DFT results

compound, symmetry, functional, result
Cs2O, P4/nmm, DFT (PBE), cell volume V 196.7 Å³; number of formula units Z 2; volume per atom 32.79 Å³
Ta2MoSn, No. 225, r²SCAN+rVV10, cell volume V 284.6 Å³; number of formula units Z 4
Sr2Mg3Ga, No. 166, DFT (r2SCAN), cell volume V (hexagonal axes) 514.6 Å³; number of atoms in the cell 18
TbFe4C, No. 191, DFT (r2SCAN), cell volume V (Z = 2) 155.2 Å³; volume per atom 12.93 Å³
Cd3Hg3S2Te4, No. 156, vdW-DF3-opt1, cell volume V 380.8 Å³; number of atoms in the cell 12
ZrMoTe4, Cm, rVV10, cell volume V 342.7 Å³; number of formula units Z 2
Ti3ZrSi8, No. 8, DFT (PBEsol), cell volume V 350.7 Å³; number of formula units Z 2; volume per atom 14.61 Å³
SrP, No. 12, hybrid DFT (HSE06), cell volume V (16 atoms) 507.2 Å³; volume per atom 31.70 Å³
strontiofluorite (SrF2), -, DFT (LDA), cell volume V (12 atoms) 181.2 Å³
NbNI, No. 129, r²SCAN+D4, cell volume V (6 atoms) 153.1 Å³; volume per atom 25.51 Å³
KAsP2O8, No. 12, DFT (r2SCAN), cell volume V (24 atoms) 311.3 Å³; volume per atom 12.97 Å³
Mn2Pd3Ni3, No. 47, DFT (PBEsol), cell volume V 100.8 Å³; number of formula units Z 1
Cs2TlSb, No. 44, WC, cell volume V (8 atoms) 344.5 Å³
HfSn2, P6222, DFT (r2SCAN), cell volume V 200.4 Å³; number of atoms in the cell 9
MgZnHfO4, No. 8, MACE-MPA-0 (machine-learned potential), cell volume V (Z = 2) 185.2 Å³
PbSiN2, No. 160, PET-MAD-S 1.6+D3(BJ) (machine-learned potential), "cell volume V (hexagonal axes, Z = 3) 180.3 Å³"
ZrSiO4, No. 216, SevenNet-l3i5+D3(BJ) (machine-learned potential), cell volume V 574.1 Å³; number of formula units Z 4
CsLa2Br5, No. 140, HSE06+D3, cell volume V 1009 Å³; number of atoms in the cell 32
ZnCd3Te4, P-43m, DFT (PBEsol), cell volume V 261.0 Å³; number of formula units Z 1
NbCu, No. 194, DFT (PBEsol), cell volume V (4 atoms) 63.85 Å³
CoNiSi4, P4/mmm, MACE-MPA-0 (machine-learned potential), cell volume V (6 atoms) 78.82 Å³
Ca2H3I, No. 164, DFT (r2SCAN), cell volume V (6 atoms) 100.3 Å³
Al5PSbAs3, No. 8, WC, cell volume V 475.8 Å³; number of atoms in the cell 20
Zn4TeCl6, P63mc, r²SCAN+rVV10, cell volume V (Z = 2) 693.9 Å³